First-principles data

According to r2SCANh, CsZnCdBO<sub>3</sub>Cl<sub>2</sub> (space group R3, No. 146) has an E<sub>mix</sub> (ref. CsZn<sub>2</sub>BO<sub>3</sub>Cl<sub>2</sub> and CsCd<sub>2</sub>BO<sub>3</sub>Cl<sub>2</sub>, both R32) of -1.811 meV per atom.